DFT results

NbTaLi₂S₆ (R3, No. 146) was studied in SevenNet-l3i5 (machine-learned potential), where its unit cell volume (hexagonal axes) equals 583.5 Å³ and its number of formula units Z equals 3.
beta-B₂O₃ was studied in r2SCAN meta-GGA, where its unit cell volume (Z = 4) equals 149.0 Å³.
Ir₃PmSi₂ (Imma, No. 74) was studied in r2SCAN meta-GGA, where its unit cell volume (Z = 4) equals 390.2 Å³.
Zr3NbMo2N6 (Cm) was studied in DFT (PBEsol), where its unit cell volume (Z = 2) equals 268.7 Å³ and its volume per atom equals 11.19 Å³.